{"formula": "Ag2 Br8 Cs1 Re1", "sg": "P-1", "xc": "r²SCAN+rVV10", "DOS at EF with SOC [per eV per atom]": 0.38}
{"formula": "Al3 Fe1 Ta2", "sg": "P6_3/mmc", "xc": "r²SCAN", "DOS at EF with SOC [per eV per atom]": 0.36, "atomisation energy per atom including spin-orbit effects [eV per atom]": 5.44}
{"formula": "Lu5 Pb3", "sg": "P6_3/mcm", "xc": "r²SCAN", "DOS at EF with SOC [per eV per atom]": 0.50}
{"formula": "LiRhSn4", "sg": "I4/mcm", "xc": "r²SCAN", "DOS at EF with SOC [per eV per atom]": 0.21}
{"formula": "Bi1 In2 Se1", "sg": "I4_1/amd", "xc": "r²SCAN+rVV10", "DOS at EF with SOC [per eV per atom]": 0.30}
{"formula": "Ta5Te2", "sg": "I4/mmm", "xc": "r²SCAN+rVV10", "DOS at EF with SOC [per eV per atom]": 0.59}
{"formula": "Pd2 Pt1 V1", "sg": "P2_1/m", "xc": "r²SCAN", "DOS at EF with SOC [per eV per atom]": 0.70}
{"formula": "Al13 Au9 Y4", "sg": "P-6m2", "xc": "r²SCAN", "DOS at EF with SOC [per eV per atom]": 0.35}
{"formula": "Au7 Ga2 Zn2", "sg": "Imm2", "xc": "r²SCAN", "DOS at EF with SOC [per eV per atom]": 0.28}
{"formula": "Hg2 In1 Zr1", "sg": "P4/mmm", "xc": "r²SCAN", "DOS at EF with SOC [per eV per atom]": 0.35}
{"formula": "HfCo4Pd", "sg": "F-43m", "xc": "r²SCAN", "DOS at EF with SOC [per eV per atom]": 1.08}
{"formula": "Mn5 Sn7", "sg": "I4mm", "xc": "r²SCAN", "DOS at EF with SOC [per eV per atom]": 0.50}
{"formula": "B2 Ir1 Ru1 Sr1", "sg": "I-4m2", "xc": "r²SCAN", "DOS at EF with SOC [per eV per atom]": 0.31}
{"formula": "As1 La5 Te5", "sg": "C2/m", "xc": "r²SCAN+rVV10", "DOS at EF with SOC [per eV per atom]": 0.39}
{"formula": "Au1 Ge4 La2 Rh3", "sg": "P-4m2", "xc": "r²SCAN", "DOS at EF with SOC [per eV per atom]": 0.61}
{"formula": "Ir6 Nb1 Zr1", "sg": "P4/mmm", "xc": "r²SCAN", "DOS at EF with SOC [per eV per atom]": 0.48, "atomisation energy per atom including spin-orbit effects [eV per atom]": 7.03}